First-principles data

| Crystal | Symmetry | Case | Functional | Remark | Result |
|---|---|---|---|---|---|
| Rb2CuAgHfTe4 | C222 | - | r2SCAN | - | volume per atom 33.7 Å³/atom |
| Si4C3Ge | Pmm2 | N substituting for C (site 2 of 2), 8.33% N | r2SCAN | doubtful: the cells may differ in a second way, such as a distortion that only some of them made, so their differences needn't come from the stated change | DOS within ~0.4 eV of EF 0.084 states/eV per atom |